First-principles data

With r²SCAN, we obtain for CaBi2PtO6 (R3) an electron eff. mass (ab plane) of 0.78 m0 and an effective electron mass in the c direction of 0.83 m0. Calculations on NH4VP2O7 (P21/c) with r2SCAN+U yield an effective electron mass in the c direction of 4.9 m0 and an electron effective mass along [010] of 8.7 m0. Calculations on C7H5ClO2Ru (P21/c) with r2SCAN+rVV10 yield an electron effective mass along [010] of 11 m0, an electron effective mass m_e* at 3° from the (001) normal of 13 m0 and an effective mass of electrons at an angle of 3° to the crystallographic a axis of 17 m0. Calculations on Na2Ag3F8 (P-1) with r²SCAN yield an electron effective mass at 19° from the b axis of 4.6 m0 and an effective mass m_n* for electrons 18° away from [11−1] of 13 m0. With r²SCAN, we obtain for CsPrP4O12 (P21) an effective mass m_n* for electrons 16° away from [101] of 0.57 m0, an effective mass m_n* for electrons 4° away from [10−1] of 0.58 m0 and an electron effective mass along [010] of 0.59 m0. With r2SCAN+rVV10, we obtain for C12H10N4 (P21/c) an electron effective mass along a of 4.9 m0 and an effective electron mass in the c direction of 48 m0. With r2SCAN+U, we obtain for Rb2Ni(SeO4)2·6H2O (P21/c) an effective mass of electrons at an angle of 6° to the crystallographic a axis of 0.60 m0, an electron effective mass m_e* at 6° from the (001) normal of 0.61 m0 and an electron effective mass along [010] of 0.63 m0. Calculations on LaAgPF (P4/nmm) with r²SCAN yield an electron eff. mass (ab plane) of 0.10 m0 and an effective electron mass in the c direction of 1.0 m0. Calculations on C11H7ClFN3O (P-1) with r2SCAN+rVV10 yield an electron effective mass at 6° from the b axis of 4.7 m0 and an effective electron mass at 6° to the a* axis of 13 m0. With r²SCAN, we obtain for AcBeThN3 (P21/m) an electron effective mass along [010] of 0.38 m0, a m_e* at 10° from c of 0.50 m0 and an effective electron mass at 10° to the a* axis of 1.3 m0. With r2SCAN+rVV10, we obtain for TlGeClF2 (P21/m) an electron effective mass along [010] of 0.95 m0, an effective electron mass at 19° to the a* axis of 1.1 m0 and a m_e* at 19° from c of 1.2 m0. With r²SCAN, we obtain for Rb2ZrCl2F4 (C2/m) an effective mass m_n* for electrons 9° away from [10−1] of 7.2 m0, an electron effective mass m_e* at 31° from the (001) normal of 16 m0 and an electron effective mass along [010] of 23 m0.